1. TiSr₆O₈ (Fm3̄m, No. 225), Co incorporated on the Ti sublattice: r2SCAN with HSE06 band edges (remark: further charges may be stable) E(2-/1-) - E_VBM 2.85 eV, E_CBM - E(2-/1-) 1.90 eV, E(3-/2-) - E_VBM 4.45 eV